Calculated properties

BaPt2Zn9 [I4_1/amd]
functional: r2SCAN
ħω_p: 3.32 eV
rms Fermi velocity ⟨v_F²⟩^(1/2): 3.73 ×10⁵ m/s
bulk resistivity × electron mean free path: 19.0 ×10⁻¹⁶ Ω m²
lowest free-carrier plasma energy: 3.22 eV
maximum plasma frequency: 3.50 eV
resistivity × MFP along the best axis: 16.8 ×10⁻¹⁶ Ω m²

NaNp2F7 [C2/m]
functional: r2SCAN
energy above hull (E_hull): 97 meV per atom
cohesion energy: 5.46 eV atom⁻¹
theoretical density: 6.56 g/cm^3
spin-orbit-corrected formation energy per atom: -3.814 eV atom⁻¹

Ba2SrY2Cu2PtO10 [C2/m]
functional: r2SCAN + spin-orbit coupling
orbital magnetic moment of copper with spins along the b axis: 0.022 Bohr magnetons

Sr2CaPbSe4 [P2/m]
functional: r2SCAN+rVV10
hole mass m_h at 12 degrees from [101]: 0.51 m₀
b-axis hole mass m_h,b: 0.79 m₀
hole mass m_h at 12 degrees from [10−1]: 2.9 m₀

SnTe2 [P63mc]
functional: r2SCAN+rVV10
density of states at the Fermi energy including spin-orbit interaction: 0.32 per eV per atom

IrSe2 [P-3m1], no spin
functional: r2SCAN+rVV10
theoretical density: 9.02 g/cm^3
cohesion energy: 4.62 eV atom⁻¹

Ni(001) on top of TiO2(101) (anatase structure)
functional: r2SCAN+rVV10
remark: this method failed a lab check: a work of adhesion's change between two substrates
work of separation: 1.44 J m-2
adhesion work (no more than twice the surface energy of the metal): 1.44 J m-2
Young's contact angle: 120 °
observed: Ni on TiO2: work of adhesion = 1.76 J/m² (liquid metal, sessile drop)

KBrCl3 [P1]
functional: r2SCAN+rVV10
average electron effective mass: 1.40 m₀

RbZnScBr6 [P312]
functional: PBEsol
remark: without LO-TO splitting
highest phonon wavenumber at q = 0 (without LO–TO splitting): 262 cm⁻¹

Pr2Ir3Ge5 [Ibam]
functional: r2SCAN
remark: 4f levels left out
calculated energy band gap: 0.00 eV

MgNiIr2 [C2/m]
functional: r2SCAN
density of states at the Fermi energy including spin-orbit interaction: 0.75 per eV per atom
atomisation energy per atom including spin-orbit effects: 4.92 eV atom⁻¹

Mg5HgO6 [C2/m]
functional: PBEsol
average electron effective mass: 0.29 m₀

CrMn3Al2B4 [Pmm2], double counting: fixed, bands: pbesol, kelvin: 600
functional: PBEsol+DMFT at 600 K with a fixed double counting
magnetic-ion contribution to the states at the poorer edge of the DMFT gap (0 if there is no gap or a wide band sets it): 0.00 %

SrAu2ZnSn [I-4m2]
functional: r2SCAN
elastic shear modulus: 19.0 GPa
E-modulus: 52.3 GPa
Poisson ratio: 0.38
theoretical density: 9.54 g/cm^3
modulus of hydrostatic compression: 70.7 GPa
universal anisotropy factor A_U: 0.67

Ba(NO3)Cl [Pnma], interstitial oxygen, in equilibrium with the phases into which the crystal would decompose
functional: r2SCAN with HSE06 band edges
remark: further charges may be stable
formation energy E_f of the defect with charge +2 for a Fermi level at the top of the valence band: 0.25 eV
formation energy E_f of the defect with charge +1 for a Fermi level at the top of the valence band: 0.57 eV
formation energy E_f of the defect with charge 0 for a Fermi level at the top of the valence band: 1.76 eV
formation energy E_f of the defect with charge -1 for a Fermi level at the top of the valence band: 5.69 eV
formation energy E_f of the defect with charge -2 for a Fermi level at the top of the valence band: 9.54 eV

(112) Mo2B surface [Fddd]
functional: r2SCAN
work function: 4.23 eV